Calculated properties

Calculations on ZnGeTe (space group P3m1) (in the unit cell of HgGeTe) with rVV10 yield an elastic constant C11 of 24.72 GPa, an elastic constant C12 of -1.99 GPa, an elastic constant C13 of -3.73 GPa, an elastic constant C33 of 1.98 GPa and an elastic constant C44 of 0.29 GPa.
With B3LYP, we obtain for cobalt ferrite (space group Imma) (remark: in the model cell's axes, which needn't be the real crystal's) an elastic constant C11 of 303 GPa, an elastic constant C12 of 110 GPa, an elastic constant C13 of 142 GPa, an elastic constant C33 of 258 GPa, an elastic constant C44 of 84.0 GPa and an elastic constant C66 of 56.0 GPa.